r2SCAN+rVV10 with HSE06 band edges run on 2H-WSe2 (space group P63/mmc), interstitial P finished: charge-state transition level (+/0) referenced to the VBM = 0.03 eV, charge-state transition level (+/0) under the CBM = 1.47 eV, charge-state transition level (0/-) referenced to the VBM = 0.23 eV, charge-state transition level (0/-) under the CBM = 1.27 eV
r2SCAN run on RhScSr3O6 (space group R-3c) finished: linear thermal expansion coefficient α_a at 300 K = 13.1 ×10⁻⁶ K⁻¹, thermal expansion coefficient along the b axis at 300 K = 13.1 ×10⁻⁶ K⁻¹, lattice thermal expansion coefficient (1/c)(dc/dT) at 300 K = 6.6 ×10⁻⁶ K⁻¹
r2SCAN run on DyAg2In (space group Fm-3m) finished: position of the strongest Raman peak = 90 cm^-1
r2SCAN run on Ir2Bi5O12 (space group C2/m) (remark: only rough, in a semimetal) finished: ratio of the second-largest to the largest principal plasma energy = 0.59
MACE-MPA-0 (machine-learned potential) run on Ir6Ge2Si (space group P-6) finished: softest optical mode frequency at q = 0 (negative if unstable) = -53.30 cm^-1
r2SCAN+rVV10 run on Cu2Bi2SrO4Te2 (space group I4/mmm) finished: real part of the dielectric function at 633 nm = 2.8, Im(ε) at 633 nm = 1.5
r2SCAN run on CdAu2GeS4 (space group Pmn2_1), under biaxial strain of +0.8% in the (100) plane finished: CBM effective mass = 0.47 m0
HSE06 run on CeAu4Si2 (space group Cmmm) finished: theoretical bandgap = 0.00 eV
r2SCAN run on MgRuGa (space group Amm2), 99Ru Mössbauer spectrum finished: average Mössbauer isomer shift (IS) referenced to ruthenium metal = -0.59 mm/s
SevenNet-l3i5 (machine-learned potential) run on ScCsS2 (space group R-3m) (remark: without LO-TO splitting) finished: highest Γ-point phonon frequency = 297 cm^-1
r2SCAN run on Ga3ZnAg4Ba2 (space group P-4m2) finished: theoretical bandgap = 0.00 eV
r2SCAN run on Cu4IrTa (space group F-43m) finished: ΔE_f = -0.17 eV/atom
PBEsol run on HgSn2Cd2Te5 (space group Cm) finished: density of electronic states g(E) within roughly 0.2 eV on either side of the Fermi level = 0.263 states/eV per atom
r2SCAN+SOC run on Ga2ZnSe2S2 (space group C2), positive charge carriers (holes) finished: Seebeck coefficient S at T = 900 K and doping concentration 1e+18 cm⁻³ = 734 uV/K, Seebeck coefficient S at T = 900 K and doping concentration 1e+19 cm⁻³ = 536 uV/K, Seebeck coefficient S at T = 900 K and doping concentration 1e+20 cm⁻³ = 343 uV/K, Seebeck coefficient S at T = 900 K and doping concentration 1e+21 cm⁻³ = 173 uV/K
r2SCAN run on Sc2BaS4 (space group Cmcm), calculated at 300 K finished: median phonon mean free path for heat conduction = 18 nm, median heat-carrier speed = 2.6 km s⁻¹, median lifetime of heat-carrying phonons = 7.1 ps
r2SCAN+rVV10 run on C24H30F8N2O6 (space group P-1) finished: 2p-projected electron count per C site in the occupied bands = 2.6, DOS-weighted average of E − E_VBM over occupied C 2p states = -6.01 eV, 1s-projected electron count per H site in the occupied bands = 0.7, DOS-weighted average of E − E_VBM over occupied H 1s states = -5.92 eV, 2p-projected electron count per O site in the occupied bands = 4.4, DOS-weighted average of E − E_VBM over occupied O 2p states = -4.12 eV